Q: What does rSCAN give for LiPdAl2 (space group Fm-3m)?
A: The unit cell volume is 222.5 Å³ and the number of atoms in the cell is 16.

Task: estimate the r2SCAN+U result for Li3MnO4 (space group Pmn21, #31).
Answer: unit cell volume (Z = 2) 165.1 Å³